formula	space group	method	result
monoclinic KH3PO3F	P2_1/c	DFT-r2SCAN	number of electrons in occupied 2p states per O atom 5.0; O 2p-band center vs. VBM (occupied states) -2.18 eV; number of electrons in occupied 2p states per F atom 5.7; F 2p-band center vs. VBM (occupied states) -2.69 eV
hexagonal Hf3Zr3FeGa2	P-62m	DFT-r2SCAN	number of electrons in occupied 4s states per Ga atom 1.1; centroid of the occupied Ga 4s PDOS (EF = 0) -6.51 eV; number of electrons in occupied 4p states per Ga atom 2.5; centroid of the occupied Ga 4p PDOS (EF = 0) -2.27 eV
trigonal SrPb2(BO3)2	P-3	r2SCAN+rVV10	number of electrons in occupied 6s states per Pb atom 1.7; Pb 6s-band center vs. VBM (occupied states) -5.50 eV; number of electrons in occupied 6p states per Pb atom 1.1; Pb 6p-band center vs. VBM (occupied states) -2.59 eV; number of electrons in occupied 2p states per B atom 1.0; B 2p-band center vs. VBM (occupied states) -4.07 eV
Y2Ga3Si	Pmm2	DFT-r2SCAN	number of electrons in occupied 4d states per Y atom 2.1; centroid of the occupied Y 4d PDOS (EF = 0) -2.30 eV; number of electrons in occupied 4s states per Ga atom 0.9; centroid of the occupied Ga 4s PDOS (EF = 0) -7.78 eV; number of electrons in occupied 4p states per Ga atom 2.4; centroid of the occupied Ga 4p PDOS (EF = 0) -3.38 eV